Computed values

Calculations on ReW2Ca2CsO12 (C2/c) with r2SCAN meta-GGA yield a total magnetic moment per formula unit of 0.00 μB.
Calculations on Co2Ga (Cmmm) with DFT (PBEsol) yield a total magnetic moment per formula unit of 0.00 μB.
With HSE06 hybrid DFT, we obtain for MoGdN3 (Cmcm) (remark: another spin order may be lower) a total magnetic moment per formula unit of 7.0 μB.
With r2SCAN meta-GGA, we obtain for Ni12CaB6 (R-3m) a total magnetic moment per formula unit of 0.00 μB.
Calculations on magnesium indium selenide (Imma) with HSE06+D3 yield a total magnetic moment per formula unit of 0.00 μB.
With r2SCAN meta-GGA, we obtain for alpha-Fe2O3 (R-3c) a total magnetic moment per formula unit of 0.00 μB.
With DFT (PBE), we obtain for C15 Co2Hf a total magnetic moment per formula unit of 1.2 μB.
Calculations on Ga12Mn12Mg5 (I-43m) with DFT (PBE) (remark: another spin order may be lower) yield a total magnetic moment per formula unit of 37.03 μB.
Calculations on FeAgCs2F6 (Fm-3m) with HSE06 hybrid DFT yield a total magnetic moment per formula unit of 0.00 μB.
Calculations on Th2CeO6 (Immm) with r2SCAN+rVV10 yield a total magnetic moment per formula unit of 0.00 μB.
Calculations on Be4Ba4Si19 (P4_2mc) with r2SCAN meta-GGA yield a total magnetic moment per formula unit of 0.00 μB.
With r2SCAN meta-GGA, we obtain for Fe4Ir (I4/mmm) a total magnetic moment per formula unit of 12.18 μB.
Calculations on Bi2TmS4Br (P4/mmm) with r2SCAN meta-GGA (remark: another spin order may be lower) yield a total magnetic moment per formula unit of 1.77 μB.
Calculations on Co5Ge2Si3 (P4/mmm) with rev-vdW-DF2 (remark: another spin order may be lower) yield a total magnetic moment per formula unit of 2.52 μB.
With r2SCANh, we obtain for Al2LaN3 (Cmc2_1) a total magnetic moment per formula unit of 0.00 μB.
With r2SCAN+rVV10, we obtain for GaNiBa2 (R3m) a total magnetic moment per formula unit of 0.00 μB.